Calculated properties

crystal; space group; theory; result
GaZnRh₄Fe₂; P4/mmm; r2SCAN; "optical dielectric constant (real part, 633 nm) 9.8; imaginary part of the relative permittivity at 633 nm 32"
LaBaLiSe₃; Cmcm; r2SCAN+rVV10; "electron DOS effective mass 0.55 m_e; conduction band effective density of states N_c at 300 K 1e+19 cm^-3; ΔE to next CB 0.48 eV; effective mass of a hole (m*_h) 1.5 m_e; hole DOS effective mass 2.2 m_e; effective density of states in the valence band at 300 K 8e+19 cm^-3"
CuRh₄Hf₅; P4/mmm; r2SCAN; "average partial charge on hafnium by Bader partitioning 1.55 e; average partial charge on rhodium by Bader partitioning -1.64 e; average partial charge on copper by Bader partitioning -1.23 e"
FeMnSc; Imma; r2SCAN; B_0 75 GPa